Calculated properties

crystal & space group & system & theory & result \\
\hline
AlSc2Si2 & P4/mbm & neutral missing Si atom, 30-atom cell, chemical potentials of the pure elements & PBEsol & formation energy 2.12 eV \\
Bi2Li3Cs3 & R-3m & - & SCAN+rVV10 & volume 40.4 Å³ per atom \\